[r²SCAN] tetragonal CuO (copper monoxide) in P42/mmc: magnetic moment = 0.00 μB/formula unit
[r²SCAN+D4] tetragonal NbON (niobium(V) oxynitride) in P4/nmm: magnetic moment = 0.00 μB/formula unit
[r²SCAN+U] monoclinic VOF (vanadium(III) oxyfluoride) in P21/c: magnetic moment = 0.00 μB/formula unit
[r²SCAN+rVV10] orthorhombic La2SbO5 in Immm: magnetic moment = 0.00 μB/formula unit
[r²SCAN] rhombohedral Sc4SeS2 in R-3m: magnetic moment = 0.00 μB/formula unit
[r²SCAN] trigonal SrMgBe4As4 in P-3m1: magnetic moment = 0.00 μB/formula unit
[r²SCAN] Pd9Au2Hg2InSb2 in Cmmm: magnetic moment = 0.00 μB/formula unit
[r²SCAN] rhombohedral NaZnF3 (sodium trifluorozincate) in R3: magnetic moment = 0.00 μB/formula unit
[r²SCAN+U] monoclinic NiAl3O4(OH)4 in P21 (remark: the magnetic order is undecided): magnetic moment = 1.00 μB/formula unit
[r²SCAN] tetragonal LaCuNb2O7 in P4/mmm: magnetic moment = 0.00 μB/formula unit
[r²SCAN] tetragonal Lu2Rh in I4/mmm: magnetic moment = 0.00 μB/formula unit
[r²SCAN] orthorhombic Cs2Ag2ZrTe4 in C222: magnetic moment = 0.00 μB/formula unit
[r²SCAN] tetragonal Fe7Co3Al10 in P4/mmm: magnetic moment = 0.00 μB/formula unit
[r²SCAN+rVV10] trigonal MgTiCl6 in P-31m: magnetic moment = 0.00 μB/formula unit
[r²SCAN] Ti6Sn2ON in C2/m: magnetic moment = 0.00 μB/formula unit
[r²SCAN] monoclinic BaHf2S4 in P21/m: magnetic moment = 0.00 μB/formula unit
[r²SCAN+rVV10] Ca2ZrN2 in R-3m: magnetic moment = 0.00 μB/formula unit
[r²SCAN] La7Ir2Sn2 in Imm2: magnetic moment = 2.19 μB/formula unit
[r²SCAN] tetragonal GdFe2Si2 in I4/mmm: magnetic moment = 8.97 μB/formula unit
[SCAN] L12 Ni3Fe in Pm-3m: magnetic moment = 5.33 μB/formula unit
[PBEsol+SOC] HfRu3N4 in Pm-3m (remark: another spin order may be lower): magnetic moment = 2.36 μB/formula unit
[r²SCAN] monoclinic FePO in P21/c (remark: another spin order may be lower): magnetic moment = 1.00 μB/formula unit
[r²SCAN] monoclinic CdSnSbP in Cc: magnetic moment = 0.00 μB/formula unit
[r²SCAN+rVV10] monoclinic RbBiO2 in C2/c: magnetic moment = 0.00 μB/formula unit